Simulation summary

AsBGeSi (space group I2_12_12_1), 1:1 superlattice by hybrid DFT (HSE06) → mean distance from Ge to its 2 nearest neighbours 2.085 Å